Simulation summary

crystal	symmetry	system	measured	method	computed optical energy gap [eV]
forsterite (Mg2SiO4)	Pnma	on the r2SCAN structure	band gap 8.8 eV (forsterite, 298 K, approximate value)	G0W0 and the Bethe-Salpeter equation, for the lowest exciton, which may be dark or indirect	7.68